First-principles data

crystal; symmetry; theory; result
Ca2Co2RhIr2B4; Fmmm; DFT-r2SCAN; "Ca 3d partial density of states at the Fermi level per eV per Ca atom 0.19; Co 3d partial density of states at the Fermi level per eV per Co atom 0.72; Rh 4d partial density of states at the Fermi level per eV per Rh atom 0.23; Ir 5d partial density of states at the Fermi level per eV per Ir atom 0.31; B 2p partial density of states at the Fermi level per eV per B atom 0.33"
Sc5Bi4Te; I4/m; DFT-PBEsol; computed band-gap energy 0.00 eV
TiW3B4; No. 25; DFT-r2SCAN; "electron-phonon coupling strength λ 0.509; electron mean free path at 300 K 7.232 nm"
Mn4Rh2As3; No. 38; DFT-r2SCAN; "mean atoms-in-molecules (AIM) basin volume for Mn 11.8 Å^3; mean atoms-in-molecules (AIM) basin volume for Rh 17.1 Å^3; mean atoms-in-molecules (AIM) basin volume for As 18.5 Å^3"